First-principles data

Cs$_{2}$TlPO$_{4}$ [Imm2]; HSE06; cell volume V 351.1 Å³; number of formula units Z 2
orthorhombic BiNiO3 [Pnma]; CHGNet 0.3.0 (machine-learned potential); volume of the unit cell (Z = 4) 237.7 Å³
Sc$_{2}$Nb$_{3}$Si$_{3}$ [Amm2]; r²SCAN; unit cell volume (Z = 4) 553.9 Å³; volume per atom 17.31 Å³
MgPb$_{2}$SnS$_{4}$ [P2/m]; LDA; unit cell volume 179.5 Å³; number of formula units Z 1
rocksalt ScAs; LDA; unit cell volume 153.8 Å³; number of atoms in the cell 8
Tl2LiMnH6 [P-3m1]; LDA; unit cell volume (10 atoms) 107.6 Å³
Zn$_{4}$Te$_{2}$SSe [Amm2]; PBEsol; conventional cell volume 387.3 Å³; number of formula units Z 2
Y$_{2}$Cu$_{2}$Ga [Immm]; PBEsol; volume of the conventional unit cell 190.1 Å³; number of formula units Z 2
HfZr$_{2}$Si$_{3}$O$_{12}$ [I4$_{1}$/amd]; r²SCAN; volume of the conventional unit cell 784.1 Å³; number of formula units Z 4
Y$_{3}$InN [Pm$\bar{3}$m]; r²SCAN; unit cell volume (5 atoms) 111.3 Å³
Co$_{2}$ZnSi [Cmmm]; HISS; volume of the conventional unit cell (Z = 2) 84.28 Å³; volume per atom 10.54 Å³
Sc$_{2}$ZrO$_{5}$ [Pnma]; HSE06; volume of the unit cell (Z = 4) 389.4 Å³
Ti$_{2}$VTeSe$_{4}$ [P$\bar{1}$]; r2SCAN+rVV10; unit cell volume 346.4 Å³; number of atoms in the cell 16
ZrMoWN$_{3}$ [Imm2]; N12; cell volume (Z = 2) 131.9 Å³
NbWSSe$_{3}$ [P3m1]; rVV10; volume of the conventional unit cell 128.3 Å³; number of atoms in the cell 6
NbNi$_{3}$ [Pmmn]; SevenNet-l3i5 (machine-learned potential); unit cell volume (Z = 2) 99.37 Å³; volume per atom 12.42 Å³
Sc$_{4}$PtZnAlGa [R3m]; MACE-MPA-0 (machine-learned potential); volume of the unit cell (hexagonal axes, Z = 3) 451.6 Å³
Li$_{9}$BN$_{4}$ [C2/m]; r²SCAN; unit cell volume (Z = 4) 535.4 Å³
MoRh [R$\bar{3}$m]; PBEsol; unit cell volume (hexagonal axes, 6 atoms) 86.12 Å³
NiCuZn4 [P6/mmm]; SevenNet-0 (machine-learned potential); unit cell volume 78.79 Å³; number of formula units Z 1
Ag$_{2}$Cu [Fmmm]; SevenNet-l3i5 (machine-learned potential); unit-cell volume (Z = 12) 575.7 Å³
NaNbO$_{3}$ [R$\bar{3}$c]; r²SCAN; unit cell volume (hexagonal axes) 780.0 Å³; number of formula units Z 12
Li2HgSnSeTe3 [Cm]; r²SCAN; unit cell volume 498.8 Å³; number of atoms in the cell 16; volume per atom 31.18 Å³
RhIn$_{2}$ [Cmc2$_{1}$]; HSE06; conventional cell volume (Z = 4) 263.8 Å³
CuSeCl$_{5}$ [C2]; r2SCAN+U+rVV10; cell volume V (14 atoms) 330.0 Å³; volume per atom 23.57 Å³
ThCr2Si2-type LaIr$_{2}$Si$_{2}$; r²SCAN; cell volume (10 atoms) 176.5 Å³; volume per atom 17.65 Å³
Nd$_{2}$NiPtO$_{6}$ [P2$_{1}$/c]; r²SCAN; unit cell volume (20 atoms) 242.4 Å³
KGaMo$_{2}$O$_{8}$ [P$\bar{3}$m1]; r²SCAN; cell volume V (12 atoms) 194.3 Å³
NiAgAl2 [P4/mmm]; MACE-MPA-0 (machine-learned potential); volume of the unit cell (Z = 1) 56.59 Å³
Sc$_{4}$P$_{3}$Te [R$\bar{3}$m]; r2SCAN+rVV10; unit-cell volume (hexagonal axes, 24 atoms) 483.1 Å³; volume per atom 20.13 Å³
rock-salt PbSe [Fm-3m]; SevenNet-l3i5 (machine-learned potential); conventional cell volume 240.7 Å³; number of formula units Z 4; volume per atom 30.08 Å³
CuAu-type InGaAs$_{2}$; PBE+D3(BJ); unit cell volume 102.6 Å³; number of formula units Z 1